Calculated properties

[r2SCAN meta-GGA] rhombohedral Ta-Mn compound Ta₆Mn₇ (R-3m, #166): states at Fermi level with spin-orbit coupling = 0.85 per eV per atom, cohesive energy with spin-orbit coupling = 5.30 eV/atom
[r2SCAN meta-GGA] orthorhombic K₈Au₂OSe (Cmmm, #65): states at Fermi level with spin-orbit coupling = 0.27 per eV per atom
[r2SCAN meta-GGA] IrPt2Cu (R-3m): states at Fermi level with spin-orbit coupling = 0.94 per eV per atom, cohesive energy with spin-orbit coupling = 5.16 eV/atom
[r2SCAN meta-GGA] Ta2CuZn (P4mm): states at Fermi level with spin-orbit coupling = 0.62 per eV per atom, cohesive energy with spin-orbit coupling = 5.11 eV/atom
[r2SCAN meta-GGA] orthorhombic Sm₂Pt₃Ge₅ (samarium platinum germanide) (Ibam, #72): states at Fermi level with spin-orbit coupling = 0.23 per eV per atom
[r2SCAN+rVV10] CsHPo (Amm2): states at Fermi level with spin-orbit coupling = 0.50 per eV per atom
[r2SCAN meta-GGA] hexagonal Ta-Cr-Cu compound Ta₂Cr₃Cu (P6₃/mmc, #194): states at Fermi level with spin-orbit coupling = 0.92 per eV per atom, cohesive energy with spin-orbit coupling = 4.79 eV/atom
[r2SCAN meta-GGA] BiIn2TeO8 (Cmmm): states at Fermi level with spin-orbit coupling = 0.11 per eV per atom
[r2SCAN meta-GGA] tetragonal Ti-Ta-Zn compound Ti₂TaZn (P4/mmm, #123): states at Fermi level with spin-orbit coupling = 0.70 per eV per atom, cohesive energy with spin-orbit coupling = 4.67 eV/atom
[r2SCAN meta-GGA] monoclinic Ni-Rh-Sn compound Ni₂RhSn (C2/m, #12): states at Fermi level with spin-orbit coupling = 0.76 per eV per atom
[r2SCAN+U+rVV10] MnSbF2 (R-3m): states at Fermi level with spin-orbit coupling = 0.23 per eV per atom
[r2SCAN meta-GGA] rhombohedral Rh₃IrB₃ (rhodium iridium boride) (R-3, #148): states at Fermi level with spin-orbit coupling = 0.44 per eV per atom, cohesive energy with spin-orbit coupling = 6.12 eV/atom